* KTi3Si2O(PO4)6 (space group P-31c): r2SCAN+U Bader volume averaged over K sites 23.3 Å^3, Bader volume averaged over Ti sites 7.1 Å^3, Bader volume averaged over Si sites 2.7 Å^3, Bader volume averaged over P sites 2.7 Å^3, Bader volume averaged over O sites 16.5 Å^3